First-principles data

| Formula | Space group | Functional | Remark | Result |
|---|---|---|---|---|
| InTiWN2 | P4mm | r²SCAN | - | ρ 8.97 g/cm^3; cohesion energy 5.84 eV atom⁻¹; N(EF) 0.32 per eV per atom |
| ZnIn3Sn | P21/c | r²SCAN | - | product of resistivity and electron mean free path along the least favourable axis 18.8 ×10⁻¹⁶ Ω m² |
| La₃Ir₂PtZn₃ intermetallic | P6̄2m | r²SCAN | - | lightness in the CIE L*a*b* color space 79; a* value 2; b* 2; C* value in CIELAB color space 3 |
| strontium scandium gallium oxide (Sr₂ScGaO₅) | Cmc2₁ | r2SCAN shifted to the HSE06 gap | - | energy at which direct absorption first reaches 1 per micrometre 5.11 eV; calculated excess of the optical onset over the energy gap 0.18 eV; energy at which direct absorption first reaches 10 per micrometre 6.02 eV; direct absorption coefficient at 589 nm 0.00 per μm; ideal PCE at 0.5 μm absorber thickness (direct transitions only) 0.0 % |
| amorphous GeSeS (atomic ratio Ge:Se:S = 24:65:11) | - | r²SCAN | a learned potential made the glass | ε(0) 7.596 |
| La₃NiGa₃ intermetallic | C2/m | r²SCAN | elastically unstable | ρ 6.58 g/cm^3 |
| CoBa₃N₂O | P4/mmm | r²SCAN | - | formation energy per atom -1.2 eV atom⁻¹ |
| P4mm BaTiO3(100) on P-43m Cu3TaTe4(110), fit 2 | - | r2SCAN+rVV10 with HSE06 band edges | - | ΔEv (film relative to the substrate) -2.69 eV; ΔEc (film relative to the substrate) -1.03 eV |